We ran r²SCAN on LiSrBi₂ (P4/nmm) and found that its density ρ is 7.01 g/cm3, its E_compound − E_competing phases is 95 meV per atom and its D(E_F) is 0.58 per eV per atom. We ran r2SCAN+rVV10 on EuClF (europium fluorochloride) (P4/nmm) and found that its density ρ is 6.01 g/cm3, its E_compound − E_competing phases is -59 meV per atom and its cohesive energy E_c is 5.11 eV atom⁻¹. When Ta₂NiSe (P4/nmm) is calculated with r2SCAN+rVV10, the density ρ is 12.30 g/cm3, the cohesive energy E_c is 6.45 eV atom⁻¹ and the D(E_F) is 0.78 per eV per atom. When NaLi₃S₂ (Pn3̄m) is calculated with GGA-PBEsol, the density ρ is 1.710 g/cm3, the mean nearest-neighbour distance is 2.572 Å, the cell parameter a is 5.941 Å, the average nearest-neighbor distance around Li (CN = 4) is 2.572 Å and the average nearest-neighbor distance around Na (CN = 4) is 2.572 Å. When Eu₂HfO₅ (Imm2) is calculated with r²SCAN, the density ρ is 8.24 g/cm3, the E_compound − E_competing phases is 40 meV per atom and the cohesive energy E_c is 6.50 eV atom⁻¹. When KHfReO₆ (P4/nmm) is calculated with r²SCAN, the density ρ is 6.75 g/cm3, the E_compound − E_competing phases is 176 meV per atom and the cohesive energy E_c is 5.99 eV atom⁻¹. We ran r²SCAN on Sm₅MgBi₃ (P6₃/mcm) and found that its density ρ is 8.90 g/cm3, its E_compound − E_competing phases is 90 meV per atom and its D(E_F) is 0.95 per eV per atom. When CsPdBi (Cmcm) (no spin) is calculated with r2SCAN+rVV10, the density ρ is 7.88 g/cm3, the cohesive energy E_c is 3.00 eV atom⁻¹ and the D(E_F) is 0.025 per eV per atom.